Computed values

With r²SCAN shifted to the HSE06 gap, we obtain for ZrSrSiO$_5$ in C2/c a photon energy at which the direct absorption coefficient reaches 1 μm⁻¹ of 6.37 eV, a calculated optical absorption onset relative to E$_g$ of 0.27 eV, a photon energy at which the direct absorption coefficient reaches 10 μm⁻¹ of 6.69 eV, a direct optical absorption coefficient α at λ = 589 nm of 0.00 per μm and an ideal solar conversion efficiency of a 0.5 micron thick PV cell without phonon-assisted absorption of 0.0 %.

With r²SCAN shifted to the HSE06 gap, we obtain for Pb$_2$HIO$_6$ in P1 a photon energy at which the direct absorption coefficient reaches 1 μm⁻¹ of 4.41 eV, a calculated optical absorption onset relative to E$_g$ of 0.34 eV, a photon energy at which the direct absorption coefficient reaches 10 μm⁻¹ of 4.75 eV, a direct optical absorption coefficient α at λ = 589 nm of 0.00 per μm and an ideal solar conversion efficiency of a 0.5 micron thick PV cell without phonon-assisted absorption of 0.0 %.

Calculations on VSrO$_3$Cl in Pnma with r²SCAN shifted to the HSE06 gap yield a photon energy at which the direct absorption coefficient reaches 1 μm⁻¹ of 3.55 eV, a calculated optical absorption onset relative to E$_g$ of 0.12 eV, a photon energy at which the direct absorption coefficient reaches 10 μm⁻¹ of 4.59 eV, a direct optical absorption coefficient α at λ = 589 nm of 0.00 per μm and an ideal solar conversion efficiency of a 0.5 micron thick PV cell without phonon-assisted absorption of 0.9 %.

Calculations on C$_{10}$H$_{10}$O$_7$ in P$\bar{1}$ with r²SCAN+rVV10 shifted to the HSE06 gap yield a photon energy at which the direct absorption coefficient reaches 1 μm⁻¹ of 4.76 eV, a calculated optical absorption onset relative to E$_g$ of 0.22 eV, a photon energy at which the direct absorption coefficient reaches 10 μm⁻¹ of 4.85 eV, a direct optical absorption coefficient α at λ = 589 nm of 0.00 per μm and an ideal solar conversion efficiency of a 0.5 micron thick PV cell without phonon-assisted absorption of 0.0 %.

With r²SCAN+U+rVV10 shifted to the HSE06 gap, we obtain for TiCsBr$_4$ in C2/c a photon energy at which the direct absorption coefficient reaches 1 μm⁻¹ of 3.14 eV, a calculated optical absorption onset relative to E$_g$ of 0.20 eV, a photon energy at which the direct absorption coefficient reaches 10 μm⁻¹ of 3.82 eV, a direct optical absorption coefficient α at λ = 589 nm of 0.00 per μm and an ideal solar conversion efficiency of a 0.5 micron thick PV cell without phonon-assisted absorption of 3.0 %.

With r²SCAN+rVV10 shifted to the HSE06 gap, we obtain for NaLiHfCl6 in P-31c a photon energy at which the direct absorption coefficient reaches 1 μm⁻¹ of 5.57 eV, a calculated optical absorption onset relative to E$_g$ of 0.03 eV, a photon energy at which the direct absorption coefficient reaches 10 μm⁻¹ of 5.66 eV, a direct optical absorption coefficient α at λ = 589 nm of 0.00 per μm and an ideal solar conversion efficiency of a 0.5 micron thick PV cell without phonon-assisted absorption of 0.0 %.

Calculations on C$_9$H$_9$N$_3$O$_4$ in P$\bar{1}$ with r²SCAN+rVV10 shifted to the HSE06 gap yield a photon energy at which the direct absorption coefficient reaches 1 μm⁻¹ of 5.13 eV, a calculated optical absorption onset relative to E$_g$ of 0.12 eV, a photon energy at which the direct absorption coefficient reaches 10 μm⁻¹ of 5.30 eV, a direct optical absorption coefficient α at λ = 589 nm of 0.00 per μm and an ideal solar conversion efficiency of a 0.5 micron thick PV cell without phonon-assisted absorption of 0.0 %.

Calculations on Tb$_2$OSeF$_2$ in P6$_3$/m with r²SCAN shifted to the HSE06 gap (remark: 4f levels left out) yield a photon energy at which the direct absorption coefficient reaches 1 μm⁻¹ of 4.11 eV, a calculated optical absorption onset relative to E$_g$ of 0.28 eV, a photon energy at which the direct absorption coefficient reaches 10 μm⁻¹ of 4.31 eV, a direct optical absorption coefficient α at λ = 589 nm of 0.00 per μm and an ideal solar conversion efficiency of a 0.5 micron thick PV cell without phonon-assisted absorption of 0.0 %.